{"formula": "K6CdTe4", "sg": "P63mc", "xc": "r2SCAN+rVV10 and r2SCAN", "remark": "signs depend on the cell's orientation", "piezoelectric modulus e15 [C m⁻²]": 0.02, "piezoelectric modulus e31 [C m⁻²]": 0.14, "piezoelectric modulus e33 [C m⁻²]": -0.46}
{"formula": "cubic Ga₃IrY", "sg": "Pm3̄m", "xc": "r²SCAN", "plasma frequency ω_p [eV]": 2.98, "RMS Fermi velocity [×10⁵ m/s]": 3.69, "product of resistivity and mean free path [×10⁻¹⁶ Ω m²]": 23.0}
{"formula": "tetragonal Ni₉Na₂K₁₆O₁₈", "sg": "I4/mmm", "xc": "r2SCAN+U", "B_0 [GPa]": 34}
{"formula": "Zr5CuSn3", "sg": "P63/mcm", "xc": "r²SCAN", "DOS at the Fermi level [per eV per atom]": 0.75}
{"formula": "tetragonal Ru₂ZrSiGe", "sg": "I4mm", "xc": "r²SCAN", "B_0 [GPa]": 191}
{"formula": "triclinic ordered GeSe₀.₈₇₅S₀.₁₂₅", "sg": "P1̄", "xc": "r2SCAN + SOC", "remark": "The undoped crystal's own electrons and holes change the coefficient by 10 μV/K or more up to 10¹⁸ per cm³ at 900 K, and the second set's often at heavier doping and lower temperature too. Those values hang on the gap, and on giving electrons and holes the same relaxation time. r2SCAN usually makes a gap too narrow. HSE06 gives these bands a gap of 1.39 eV", "intrinsic σ/τ at 600 K [×10¹⁸ per Ω m s]": 0.00028, "intrinsic σ/τ at 900 K [×10¹⁸ per Ω m s]": 0.017}
{"formula": "monoclinic Zn₂CdS₃", "sg": "Cc", "case": "Zn_Cd, in the growth that favours it most", "xc": "r2SCAN with HSE06 band edges", "formation energy (E_F = E_g/2) [eV]": 0.03}
{"formula": "Ge6S3Se2Te", "sg": "Cm", "case": "-2.4% biaxial strain in the (001) plane", "xc": "GGA-PBEsol", "maximum first-shell bond length around sulfur [angstrom]": 3.145, "strain along the (001) plane normal [%]": 2.688}